CdF6Hf in R-3, rhombohedral | PET-MAD-S 1.6 (machine-learned potential) (remark: doubtful: it relaxed to a cell whose proportions differ from the given one's by over 8%) | volume of the unit cell (hexagonal axes): 384.9 Å³ | number of atoms in the cell: 24 | volume per atom: 16.04 Å³
CMoW in P2_1/c, monoclinic | PBE | volume of the unit cell (Z = 4): 151.0 Å³
GaLi2Pt in F-43m, cubic | LDA | volume of the unit cell: 209.8 Å³ | number of formula units Z: 4
ScB3N4 in P-43m | HSE06 | volume of the unit cell (Z = 1): 61.79 Å³
MgO2Zn in I4_1/amd, tetragonal | r2SCAN | volume of the unit cell: 152.2 Å³ | number of formula units Z: 4
SiGe in I-4m2 | r2SCAN | volume of the unit cell: 256.4 Å³ | number of formula units Z: 6 | volume per atom: 21.37 Å³
GeLi2SSe2 in Imm2, orthorhombic | r2SCAN | volume of the unit cell: 267.0 Å³ | number of formula units Z: 2
Ga3Hf5 in P6_3/mcm, hexagonal | optB86b-vdW | volume of the unit cell (Z = 2): 308.5 Å³